Calculated properties

Sr3BiN (space group P63/mmc), temperature: 600, bands: hse06, carriers: holes, doping: 19; AMSET without the carriers' screening of phonons (r²SCAN's bands fitted to HSE06's, with spin-orbit coupling); Seebeck coefficient with 10¹⁹ holes per cm³ at 600 K by AMSET: 244 μV/K; peak power factor with holes at 600 K by AMSET: 5.2 μW/(cm K²); peak power factor with holes at 600 K by AMSET along the best axis: 5.2 μW/(cm K²); ratio of the best axis's peak power factor with holes at 600 K by AMSET to the worst axis's at that doping: 1.0; peak figure of merit with holes at 600 K for an assumed lattice: 0.25